Task: estimate the the study of a defect in HSE06 (with r2SCAN's lattice and size correction) result for Na on Si's site in MgGa2SiN4 [I-42m].
Answer: donor level below the CBM (HSE06) 3.36 eV, HSE06 acceptor ionisation energy of the defect, measured from the top of the valence band 1.80 eV and deepest defect level from the nearest band edge (HSE06) 1.80 eV